DFT results

Task: estimate the r2SCAN+rVV10 result for YPbNaBr6 [No. 163].
Answer: mean Bader charge (Na) 0.87 e, mean Bader charge (Pb) 1.26 e, mean Bader charge (Y) 2.10 e and mean Bader charge (Br) -0.71 e

Task: estimate the MACE-MPA-0 (machine-learned potential) result for AgLaOSe [No. 129] (-2% [001] uniaxial strain) (remark: without LO-TO splitting).
Answer: highest zone-center phonon 419 cm⁻¹

Q: What does r2SCAN+rVV10 give for the calcium fluoride (111) (fluorite structure)–cerium(001) interface (remark: this method failed a lab check: a work of adhesion's change between two substrates)?
A: The work of separation is 0.620 J/m², the work of adhesion (at most twice the metal's surface energy) is 0.621 J/m² and the contact angle is 125 degrees.

Task: estimate the DFT (r2SCAN) result for ordered Sr2.5Ca0.5Ag [No. 71].
Answer: elastic constant (C44) 10.3 GPa, elastic constant (C55) 13.9 GPa and elastic constant (C66) 7.0 GPa

Task: estimate the PET-OMat-S (machine-learned potential) result for In2AlP2As [I-4m2].
Answer: volume 25.3 Å³ per atom

Task: estimate the PBEsol+DMFT at 600 K with a fixed double counting, paramagnetic result for Cr4GaGeC2 [P63/mmc] (double counting: fixed, bands: pbesol, kelvin: 600).
Answer: paramagnet's gap by DMFT 0.0 eV, mass enhancement by DMFT 1.66, electronic heat capacity coefficient γ by DMFT, per formula unit 32.9 mJ/(mol K²), paramagnet's largest lasting local moment along one axis by DMFT 0.71 μB and largest instantaneous local moment along one axis by DMFT 2.11 μB

Task: estimate the DFT (r2SCAN) result for the (1 0 0) facet of AlGaPt2Sr [No. 119] (10.5 Å thick film).
Answer: density of states within about 0.2 eV of the Fermi level 0.453 states/eV per atom

Q: What does hybrid DFT (HSE06) give for Sn2SiSSe5 [P3m1]?
A: The theoretical band gap is 0.88 eV.

Q: What does r2SCAN+rVV10 give for Bi2PtCa6 [No. 189]?
A: The formation energy is -0.84 eV per atom.

Q: What does DFT (r2SCAN) give for Ga3Au4YSr2 [No. 115]?
A: The shear modulus is 21.7 GPa, the Young's modulus is 59.1 GPa, the Poisson ratio is 0.36, the density is 9.08 g/cm³, the hydrostatic bulk modulus is 70.6 GPa and the universal anisotropy index is 0.36.

Task: estimate the HSE06+SOC result for electrons in Ca3Rh(CN)3 [P63/m].
Answer: Seebeck coefficient at 600 K (doping 1e+18 per cm³) -558 μV/K, Seebeck coefficient at 600 K (doping 1e+19 per cm³) -361 μV/K, Seebeck coefficient at 600 K (doping 1e+20 per cm³) -176 μV/K and Seebeck coefficient at 600 K (doping 1e+21 per cm³) -51 μV/K

Task: estimate the DFT (r2SCAN) result for Sr3Mg2Al9 [Immm].
Answer: reflectance (450 nm) 66 %, reflectance (550 nm) 63 %, reflectance (633 nm) 61 % and reflectance (650 nm) 61 %